Calculated properties

Within DFT-r2SCAN, HoTa7O19 (P-6c2, hexagonal) is found to have a density of 8.69 g/cm³ and an energy above competing phases of -1 meV/atom.